When orthorhombic tungsten hemicarbide is calculated with r2SCAN meta-GGA, the conventional cell volume (Z = 4) is 149.3 Å³.

We ran GGA-PBEsol on orthorhombic Ti2HfSiO8 in Immm, No. 71 and found that its conventional cell volume (Z = 2) is 246.9 Å³.

We ran r²SCAN+SOC on rhombohedral Zn2AgBa in R-3m, No. 166 and found that its conventional cell volume (hexagonal axes) is 307.6 Å³ and its number of formula units Z is 3.

When CsCl-type platinum manganese is calculated with optB86b-vdW (remark: not the ground state), the conventional cell volume is 29.72 Å³ and the number of atoms in the cell is 2.

When trigonal B2NAs in P-3m1, No. 164 is calculated with rev-vdW-DF2, the conventional cell volume is 93.02 Å³ and the number of atoms in the cell is 8.

We ran r²SCAN+D3(BJ) on trigonal CdB2C8N8 in P-3m1, No. 164 and found that its conventional cell volume is 305.9 Å³ and its number of formula units Z is 1.

We ran r²SCAN+rVV10 on tetragonal AlCuSi2N4 in I-4, No. 82 and found that its conventional cell volume is 156.2 Å³ and its number of formula units Z is 2.

We ran SevenNet-0 (machine-learned potential) on tetragonal RuHfSr2O6 in P4/mcc, No. 124 and found that its conventional cell volume (20 atoms) is 265.6 Å³.

When Sr4LaSe5 in I4/mmm is calculated with r²SCAN+rVV10, the conventional cell volume (20 atoms) is 595.0 Å³.

We ran r²SCAN+D4 on triclinic Si3H4N2Cl6 in P1, No. 1 and found that its conventional cell volume is 299.4 Å³ and its number of formula units Z is 1.

When trigonal ZnCo2GeSi in P3m1, No. 156 is calculated with r2SCAN meta-GGA, the conventional cell volume is 63.15 Å³ and the number of formula units Z is 1.

We ran GGA-PBE on tetragonal IrNi3Ge2Si2 in I4mm, No. 107 and found that its conventional cell volume is 210.4 Å³ and its number of atoms in the cell is 16.

When kesterite Cu2ZnSnSe4 in I-4 is calculated with PET-MAD-S 1.6 (machine-learned potential), the conventional cell volume (16 atoms) is 371.1 Å³.

When trigonal WRe3S6Se2 in P3m1, No. 156 is calculated with PBE+D3(BJ), the conventional cell volume is 212.7 Å³ and the number of atoms in the cell is 12.

We ran rev-vdW-DF2 on cubic tetraiodogermane in P-43m, No. 215 and found that its conventional cell volume is 215.5 Å³ and its number of atoms in the cell is 5.

When Nb5MoN6 in P-6m2 is calculated with GGA-PBEsol, the conventional cell volume is 126.3 Å³ and the number of formula units Z is 1.

When tetragonal Rh6FeTa in P4/mmm, No. 123 is calculated with r2SCAN meta-GGA, the conventional cell volume (8 atoms) is 112.3 Å³.

When orthorhombic CoNiKF6 in Pmmm, No. 47 is calculated with r²SCAN+U, the conventional cell volume is 120.7 Å³, the number of atoms in the cell is 9 and the volume per atom is 13.41 Å³.

When triclinic Al6Na8HSi6O26F in P1, No. 1 is calculated with r2SCAN meta-GGA, the conventional cell volume is 662.4 Å³ and the number of formula units Z is 1.

When HfSiO4 in R-3m is calculated with r2SCAN meta-GGA, the conventional cell volume (hexagonal axes, Z = 3) is 166.1 Å³ and the volume per atom is 9.230 Å³.

We ran r2SCAN meta-GGA on YHfTaO6 in P21/c and found that its conventional cell volume (Z = 4) is 448.6 Å³ and its volume per atom is 12.46 Å³.

We ran SevenNet-0 (machine-learned potential) on hexagonal Pt5Ca in P6/mmm, No. 191 and found that its conventional cell volume is 111.7 Å³ and its number of formula units Z is 1.

We ran GGA-PBEsol on Li2CdSiSe3Te in Cm and found that its conventional cell volume (Z = 2) is 399.4 Å³.

We ran PBE+D3 on Td-tungsten(IV) telluride and found that its conventional cell volume (Z = 4) is 297.2 Å³ and its volume per atom is 24.77 Å³.

We ran PET-OMAD-S+D3(BJ) (machine-learned potential) on beta-gallium monosulfide in P63/mmc, No. 194 and found that its conventional cell volume (8 atoms) is 161.9 Å³.

When Li2BaBr4 in I-42d is calculated with r²SCAN+rVV10, the conventional cell volume (Z = 4) is 828.0 Å³.

When tetragonal In2Be3O4 in P-421m, No. 113 is calculated with r2SCAN meta-GGA, the conventional cell volume is 831.6 Å³, the number of formula units Z is 8 and the volume per atom is 11.55 Å³.

When monoclinic Ta3Hf2 in C2/m, No. 12 is calculated with GGA-PBE, the conventional cell volume is 197.5 Å³ and the number of atoms in the cell is 10.

We ran r2SCAN meta-GGA on platinum and found that its conventional cell volume (4 atoms) is 61.67 Å³ and its volume per atom is 15.42 Å³.

We ran HSE06 hybrid DFT on η-Sn4Au in Ccce, No. 68 and found that its conventional cell volume (Z = 4) is 508.6 Å³.

When hexagonal Ga3Cu2La in P6/mmm, No. 191 is calculated with r2SCAN meta-GGA, the conventional cell volume is 103.6 Å³ and the number of formula units Z is 1.

When orthorhombic ordered Sn0.25Ge0.375Si0.375 in Amm2, No. 38 is calculated with HISS, the conventional cell volume (16 atoms) is 385.9 Å³.